As2S3 (P21/c) by SevenNet-0+D3(BJ) (machine-learned potential) -> conventional cell volume 424.1 Å³, number of atoms in the cell 20
HgPbSeTe (Cm, No. 8) by DFT-HSE06 -> conventional cell volume (16 atoms) 531.5 Å³